a tetragonal CuGaS2(110)/cubic GaP(110) stack was studied in r2SCAN+rVV10, where its work of separation equals 1.65 J/m², its minimum atom–atom distance between film and substrate equals 2.23 angstrom and its interfacial dipole energy equals 0.106 eV.
Within r2SCAN+rVV10, the CuPd(110)/ZnTiO3(0001) interface (remark: this method failed a lab check: a work of adhesion's change between two substrates) is found to have a work of separation of 1.27 J/m², a metal–substrate work of adhesion Wa (not exceeding 2σ_metal) of 1.27 J/m² and a Young–Dupré contact angle of 110 degrees.
a cubic NaF(100)/rhombohedral BaSiF6(10-10) stack was studied in r2SCAN+rVV10, where its work of separation equals 0.327 J/m², its minimum atom–atom distance between film and substrate equals 2.20 angstrom and its interfacial dipole energy equals -1.15 eV.
I41/amd NbBO4(100) on P42/mnm GeO2(110) was studied in r2SCAN+rVV10, where its work of separation equals 0.61 J/m², its minimum atom–atom distance between film and substrate equals 1.94 angstrom and its interfacial dipole energy equals -1.19 eV.
a monoclinic BiSe2(10-1)/tetragonal Pr2O2Te(101) stack was studied in r2SCAN+rVV10, where its work of separation equals 0.939 J/m² and its minimum atom–atom distance between film and substrate equals 2.31 angstrom.
Within r2SCAN+rVV10, a rhombohedral Al2O3(01-12)/HfO2(001) (Pbca) stack is found to have a work of separation of 3.09 J/m², a minimum atom–atom distance between film and substrate of 1.77 angstrom and an interfacial dipole energy of -1.19 eV.
a β-BeO2H2(001)/tetragonal TeO2(101) stack was studied in r2SCAN+rVV10, where its work of separation equals 0.70 J/m², its minimum atom–atom distance between film and substrate equals 1.65 angstrom and its interfacial dipole energy equals 0.33 eV.
a cubic LaAlO3(110)/rhombohedral RbTmO2(10-14) stack was studied in r2SCAN+rVV10, where its work of separation equals 0.95 J/m², its minimum atom–atom distance between film and substrate equals 2.29 angstrom and its interfacial dipole energy equals 2.30 eV.
a tetragonal Ba3In2O6(001)/cubic BaZrO3(100) stack was studied in r2SCAN+rVV10, where its work of separation equals 2.68 J/m², its minimum atom–atom distance between film and substrate equals 2.07 angstrom and its interfacial dipole energy equals -0.868 eV.
Within r2SCAN+rVV10, Pmn21 AgCu2PS4(010) on R-3m KYS2(10-14) is found to have a work of separation of 0.432 J/m², a minimum atom–atom distance between film and substrate of 2.18 angstrom and an interfacial dipole energy of 0.691 eV.
Within r2SCAN+rVV10, a hexagonal VP(10-10)/β-Zr2N2S(0001) stack (remark: this method failed a lab check: work of separation) is found to have a work of separation of 1.54 J/m².
a tetragonal HgCdTe2(100) [zincblende (110)]/cubic ZnSe(110) stack was studied in r2SCAN+rVV10, where its work of separation equals 0.16 J/m², its minimum atom–atom distance between film and substrate equals 2.73 angstrom and its interfacial dipole energy equals -0.29 eV.
a cubic PbTiO3(110)/tetragonal SnO2(100) stack was studied in r2SCAN+rVV10, where its work of separation equals 1.67 J/m², its minimum atom–atom distance between film and substrate equals 2.02 angstrom and its interfacial dipole energy equals -0.953 eV.
Within r2SCAN+rVV10, an antiperovskite Ti3InN(100)/fcc Au(111) stack, coincidence cell 4 is found to have a work of separation of 2.80 J/m², a minimum atom–atom distance between film and substrate of 2.63 angstrom and a contact potential difference V_CPD of -1.57 eV.
Within r2SCAN+rVV10, a fcc Pt(111)/rhombohedral IrF3(0001) stack (remark: this method failed a lab check: work of separation) is found to have a work of separation of 1.82 J/m².
Within r2SCAN+rVV10, Ir(111) on BaO(001) (rock salt structure) (remark: this method failed a lab check: a work of adhesion's change between two substrates) is found to have a work of separation of 1.09 J/m², a metal–substrate work of adhesion Wa (not exceeding 2σ_metal) of 1.09 J/m² and a Young–Dupré contact angle of 129 degrees.